DFT results

vdW-DF-cx gives C14 LaOs2 a volume of the conventional unit cell of 225.4 Å³ and a number of atoms in the cell of 12.